DFT results

[DFT (PBE)] tetragonal Hf4Nb5Fe4Sn (#140): volume of the conventional unit cell = 972.7 Å³, number of atoms in the cell = 56
[SevenNet-l3i5 (machine-learned potential)] orthorhombic Mg3Te2Se (#71): cell volume = 296.2 Å³, number of atoms in the cell = 12
[MS1] IrCoAl2 (Fm-3m): unit-cell volume = 199.4 Å³, number of formula units Z = 4
[MACE-MPA-0 (machine-learned potential)] trigonal lanthanum lutetium oxide (#156): cell volume = 73.37 Å³, number of formula units Z = 1, volume per atom = 14.67 Å³
[DFT (PBEsol)] cubic TiMo (#221): volume of the unit cell (Z = 1) = 30.52 Å³
[HSE06 hybrid DFT] triclinic BeZnPb2SbPAs2 (#1): unit-cell volume = 204.8 Å³, number of atoms in the cell = 8, volume per atom = 25.60 Å³
[MACE-MPA-0 (machine-learned potential)] tetragonal FeNiAl2 (#123): conventional cell volume (Z = 1) = 47.22 Å³
[SOGGA] AgSi2P3 (Cm): unit cell volume = 226.6 Å³, number of formula units Z = 2
[rev-vdW-DF2] rhombohedral PtGeBr6 (#148): unit cell volume (hexagonal axes) = 732.2 Å³, number of formula units Z = 3
[optB88-vdW] TaMoSe3Te (P3m1): volume of the unit cell = 141.9 Å³, number of formula units Z = 1
[DFT (PBEsol)] monoclinic Zr2GeSiO8 (#6): unit-cell volume = 128.1 Å³, number of formula units Z = 1, volume per atom = 10.67 Å³
[r2SCAN meta-GGA] tetragonal Nb2VW (#123): cell volume V = 65.25 Å³, number of formula units Z = 1, volume per atom = 16.31 Å³